First-principles data

GaN₄Sc₃ (space group P3̄m1)
functional: DFT-PBEsol
conventional cell volume (16 atoms): 202.7 Å³
volume per atom: 12.67 Å³

InOPZn (space group Pmc2₁)
functional: DFT-r2SCAN
cell volume V: 142.0 Å³
number of formula units Z: 2
volume per atom: 17.75 Å³

AsLaNZn (space group R3m)
functional: DFT-r2SCAN
conventional cell volume (hexagonal axes): 249.1 Å³
number of formula units Z: 3

KNi₂Te₃ (space group R3̄m)
functional: DFT-PBE
unit cell volume (hexagonal axes): 1032 Å³
number of formula units Z: 6

AsF₄Rb (space group C2)
functional: DFT (LDA)
cell volume V (12 atoms): 201.2 Å³

bct tin (space group I4/mmm)
functional: PBE+D3
volume of the unit cell (2 atoms): 55.67 Å³
volume per atom: 27.83 Å³

AgAlMg₂S₄ (space group I4̄2m)
functional: DFT-PBEsol
unit-cell volume: 345.8 Å³
number of atoms in the cell: 16

CHf₂InZr (space group P4/mmm)
functional: SCAN
conventional cell volume (Z = 1): 91.06 Å³

CdLiO₂Rb (space group P3m1)
functional: vdW-DF-cx
cell volume (5 atoms): 78.37 Å³

Co₂MoTi (space group Cmmm)
functional: PET-OMat-S (machine-learned potential)
unit-cell volume (Z = 2): 103.6 Å³

PtV₁₁ (space group Immm)
functional: MEAM (force field)
unit cell volume (Z = 2): 336.3 Å³

NiRuSi₂ (space group P4mm)
functional: optB88-vdW
unit-cell volume: 50.78 Å³
number of formula units Z: 1

GaAl (space group P63/mmc)
functional: DFT-r2SCAN
unit-cell volume: 132.2 Å³
number of formula units Z: 4

O₉Pb₃SnTi₂ (space group P3̄m1)
functional: SevenNet-l3i5 (machine-learned potential)
unit-cell volume (15 atoms): 197.6 Å³
volume per atom: 13.17 Å³

CuMo₄Nb₅ (space group P4/mmm)
functional: MACE-MPA-0 (machine-learned potential)
cell volume: 166.1 Å³
number of formula units Z: 1

Al₂GaInN₄ (space group Cm)
functional: DFT-PBEsol
cell volume V: 189.8 Å³
number of formula units Z: 2

gamma-silicon nitride (space group Fd3̄m)
functional: non-SCC DFTB (tight binding)
unit-cell volume: 519.4 Å³
number of formula units Z: 8
volume per atom: 9.275 Å³

Ti4AlSiN2 (space group Pmma)
functional: DFT-r2SCAN
cell volume: 605.8 Å³
number of formula units Z: 6

Ba₂GaNbO₆ (space group Fm3̄m)
functional: DFT (LDA)
volume of the conventional unit cell (40 atoms): 507.7 Å³

Ba₈Nb₄O₂₄Ti₃ (space group P3m1)
functional: DFT-r2SCAN
cell volume V: 549.9 Å³
number of atoms in the cell: 39

B2 AuZn
functional: DFT-PBE
unit cell volume: 32.20 Å³
number of formula units Z: 1

FeB2O4 (space group C2/c)
functional: DFT-r2SCAN
remark: not the ground state
conventional cell volume: 221.6 Å³
number of atoms in the cell: 28

C15 TaV₂ (space group Fd3̄m)
functional: DFT-HSE06
unit cell volume (24 atoms): 354.1 Å³

3C-silicon carbide (space group F4̄3m)
functional: PET-OMat-S+D3(BJ) (machine-learned potential)
volume of the conventional unit cell (Z = 4): 82.04 Å³
volume per atom: 10.26 Å³

BaCaN₁₂ (space group Pm)
functional: optB88-vdW
unit cell volume: 206.3 Å³
number of formula units Z: 1

BiGaPt₂Zr₂ (space group I4̄2d)
functional: DFT-r2SCAN
unit cell volume: 512.4 Å³
number of formula units Z: 4

BrI₃Mg₂ (space group Pm)
functional: r2SCAN+D3(BJ)
unit cell volume: 196.0 Å³
number of formula units Z: 1

Nb7Cr (space group I4/mmm)
functional: PET-OMat-S (machine-learned potential)
unit cell volume (16 atoms): 279.8 Å³
volume per atom: 17.49 Å³

Hf3Cu2Al3 (space group Cmcm)
functional: DFT-r2SCAN
unit cell volume (Z = 4): 542.4 Å³
volume per atom: 16.95 Å³

Cu₃GaIn₂S₃Se₃ (space group P31m)
functional: DFT-PBEsol
unit cell volume (12 atoms): 261.1 Å³

Nd2SbTe (space group P4/mmm)
functional: r2SCAN+rVV10
unit cell volume: 128.4 Å³
number of atoms in the cell: 4

LiTlCdO3 (space group C2/m)
functional: DFT-r2SCAN
volume of the unit cell: 297.8 Å³
number of atoms in the cell: 24